[LDA] BaCaPb (Pnma), -1.5% biaxial strain in the (100) plane, other dimensions held: calculated band gap = 0.2 eV
[r2SCAN] ordered Cs0.5Li0.5LaO2 (Cmcm): gap slope with pressure = -20.7 meV/GPa, calculated gap slope with log volume = 1.63 eV, calculated least direct gap slope with log volume = 1.57 eV, hydrostatic bulk modulus = 78.7 GPa
[HSEsol] Ca3Ga4Al2 (010) (C2/m), 6.6 Å film: density of states within about 0.2 eV of the Fermi level = 0.358 states/eV per atom
[r2SCAN] Na4LiAgAl2F12 (01-12) (R3) (remark: perhaps lowered by a distortion): surface energy = 0.5 J/m2
[r2SCAN] GaTi5S8 (Cm): band centre from the Fermi level (filled shells, S 3p) = -4.15 eV
[r2SCAN] Zr2Ta2Ru (I4/mmm): reflectance (450 nm) = 52 %, reflectance (550 nm) = 57 %, reflectance (633 nm) = 56 %, reflectance (650 nm) = 57 %
[r2SCAN] La8CuSi2 (C2/m): electrons per atom (filled shells, La 5d) = 2.3, band centre from the Fermi level (filled shells, La 5d) = -1.42 eV, electrons per atom (filled shells, La 4f) = 0.1, band centre from the Fermi level (filled shells, La 4f) = -1.09 eV, electrons per atom (filled shells, Cu 3d) = 9.6, band centre from the Fermi level (filled shells, Cu 3d) = -3.36 eV
[HSE06 with spin–orbit coupling] InAsS3 (Cmc21), conduction-band electrons: Seebeck coefficient at 600 K (doping 1e+18 per cm³) = -542 μV/K, Seebeck coefficient at 600 K (doping 1e+19 per cm³) = -346 μV/K, Seebeck coefficient at 600 K (doping 1e+20 per cm³) = -167 μV/K, Seebeck coefficient at 600 K (doping 1e+21 per cm³) = -65 μV/K